[r2SCAN+rVV10] PtSn2Bi2Se2 in C2/m, #12: states at the Fermi level per eV per atom of its element (Pt 5d) = 0.14, states at the Fermi level per eV per atom of its element (Sn 5s) = 0.025, states at the Fermi level per eV per atom of its element (Sn 5p) = 0.46, states at the Fermi level per eV per atom of its element (Bi 6s) = 0.038, states at the Fermi level per eV per atom of its element (Bi 6p) = 0.47, states at the Fermi level per eV per atom of its element (Se 4p) = 0.33
[HISS] B20 MnSi in P213, on the r2SCAN structure: theoretical band gap = 0.00 eV [observed: band gap 0 eV (a metal, no gap)]
[r2SCAN+rVV10] C10H21Br2N3 in P2_1, #4: elastic constant (C44) = 4.4 GPa, elastic constant (C55) = 3.4 GPa, elastic constant (C66) = 6.4 GPa, elastic constant (C15) = 2.0 GPa, elastic constant (C25) = -0.3 GPa, elastic constant (C35) = 1.1 GPa
[r2SCAN + SOC] La2Zr2O7 in Cmc2_1, #36, hole transport (remark: The holes are so heavy that they may hop rather than move in bands, which the calculation assumes): Seebeck coefficient at 600 K (doping 1e+18 per cm³) = 820 μV/K, Seebeck coefficient at 600 K (doping 1e+19 per cm³) = 622 μV/K, Seebeck coefficient at 600 K (doping 1e+20 per cm³) = 424 μV/K, Seebeck coefficient at 600 K (doping 1e+21 per cm³) = 229 μV/K
[HSE06 + SOC] ordered Ge0.1875Si0.8125 in P1, #1: undoped Seebeck coefficient with scattering by density of states (600 K) = 59 μV/K, undoped Seebeck coefficient with scattering by density of states (900 K) = 55 μV/K
[r2SCAN with HSE06 band edges] SrAl2S4 in Fddd, F on S's site, site 32h at 0.01 0.35 0.5, in the growth that favours it most: formation energy with Fermi level in mid gap = 0.87 eV
[r2SCAN] LuBiO2 in R-3m, (01-12) surface, ending in O over LuBi: surface energy = 0.78 J/m²
[r2SCAN+rVV10] Ga5As5H5IBr4 in Pmn2_1, #31: shear modulus = 10 GPa, Young's modulus = 25 GPa
[r2SCAN+rVV10] Sr6NiRh in C2/m, #12: nearest neighbours (Sr–Rh) = 2.93 Å, nearest neighbours (Sr–Ni) = 2.95 Å
[r2SCAN] Mn5Fe3 in Cmmm, (221) surface, ending in Mn5Fe3 over Mn5Fe3: surface energy = 2.01 J/m²
[r2SCAN] Zr3Zn4Ga2 in C2/m, #12: plasma frequency = 3.65 eV, rms Fermi velocity = 4.76 ×10⁵ m/s, resistivity times mean free path = 18.2 ×10⁻¹⁶ Ω m², lowest plasma frequency = 2.95 eV, highest plasma frequency = 4.63 eV, resistivity times mean free path along best axis = 12.7 ×10⁻¹⁶ Ω m²
[HSE03+SOC] AgCuZnSiSe4 in I-4: lowest optical phonon at the zone centre (negative if imaginary) = 50.96 cm⁻¹
[MACE-MPA-0 (machine-learned potential)] Na2TiSe3 in Imm2, #44: shear modulus (Hill average) = 4.89 GPa, Young's modulus (Hill average) = 13.75 GPa, Poisson's ratio (Hill average) = 0.407, longitudinal speed of sound in a polycrystal = 3.249 km/s, transverse speed of sound in a polycrystal = 1.288 km/s, elastic Debye temperature = 138.2 K
[HSE06 + SOC] TiSi2O6 in C2/c, #15, hole transport: Seebeck coefficient at 900 K (doping 1e+18 per cm³) = 794 μV/K, Seebeck coefficient at 900 K (doping 1e+19 per cm³) = 596 μV/K, Seebeck coefficient at 900 K (doping 1e+20 per cm³) = 398 μV/K, Seebeck coefficient at 900 K (doping 1e+21 per cm³) = 205 μV/K
[r2SCAN+rVV10] Tl2PbZrS4 in C2/c, #15: nearest neighbours (Zr–S) = 2.54 Å, nearest neighbours (Pb–S) = 2.92 Å, nearest neighbours (Tl–S) = 3.04 Å
[r2SCAN] CuAg4 in I4/mmm: interband ε2 (0.5 eV) = 19, interband ε2 (0.75 eV) = 9.1, interband ε2 (1 eV) = 2.7, interband ε2 (1.25 eV) = 1.2, interband ε2 (1.5 eV) = 0.66, interband ε2 (2 eV) = 0.65
[r2SCAN+rVV10] Ba3Pd2Bi7 in Cmmm: mean Bader charge (Ba) = 1.25 e, mean Bader charge (Pd) = -0.62 e, mean Bader charge (Bi) = -0.36 e
[r2SCAN+rVV10] LaAg2SbSe4 in Imma: energy above hull = 75 meV/atom, cohesive energy = 3.83 eV/atom, density = 6.62 g/cm³, formation energy with spin-orbit coupling = -0.802 eV/atom
[r2SCAN+rVV10] RhIrS3 in R-3: volume = 16.2 Å³ per atom
[HSE06] MgZnTh2N4 in Pmm2, #25: mean distance from Zn to its 4 nearest neighbours = 2.202 Å
[r2SCAN+rVV10] Ta2NbTe6 in C2/m, #12: mean interband ε2 from 800 to 2500 nm = 18
[r2SCAN + SOC] Zr2ON2 in P1, #1: valence spin splitting = 17 meV, conduction spin splitting = 0.00 meV
[r2SCAN] AlSnO(BO3) in Pnma, #62: hole Frohlich coupling = 2.78, hole polaron binding = 186 meV, hole polaron mass = 2.2 m_e, mean longitudinal polar phonon = 65 meV
[r2SCAN] SrIn in I4/mmm, #139: resistivity times mean free path along worst axis = 43.9 ×10⁻¹⁶ Ω m²
[WC] InGaAl2N3Sb in Pm, #6, keeping the InGaAl2N3As lattice: theoretical band gap = 0.00 eV
[r2SCAN+rVV10] TmAgGeTe3 in P3m1, #156: hole mass in the heaviest direction = 0.49 mₑ, holes' distance to the next band at their edge = 0.79 eV, holes' least distance to the next band, among the states near their edge = 0.48 eV, distance from the holes' edge to the other spin's = 0.00 eV
[HSE06] HfSnO4 in I-4m2, #119, Sn 3d5/2 photoelectron line: binding energy from the valence band top = 480.73 eV
[r2SCAN] YPdGa in Pnma, #62: electron phonon coupling lambda = 0.52, three lowest branches share of lambda = 30 %, superconducting temperature = 0.99 K, superconducting temperature anisotropic = 1.0 K, superconducting temperature by McMillan's formula = 1.1 K, superconducting temperature by Allen and Dynes formula = 1.2 K
[r2SCAN] Au4Si in C222_1, #20: plasma frequency = 2.84 eV, rms Fermi velocity = 7.73 ×10⁵ m/s, resistivity times mean free path = 48.8 ×10⁻¹⁶ Ω m², lowest plasma frequency = 2.51 eV, highest plasma frequency = 3.03 eV, resistivity times mean free path along best axis = 44.4 ×10⁻¹⁶ Ω m²
[PBEsol] CrRuP in Pnma, #62: volume = 12.7 Å³ per atom
[r2SCAN with the coupling to phonons] Ti3C2N in P-3m1, #164: Sommerfeld coefficient γ in r2SCAN = 4.03 mJ/(mol K²)
[r2SCAN] CoN in F-43m, #216: energy of formation = 0.11 eV per atom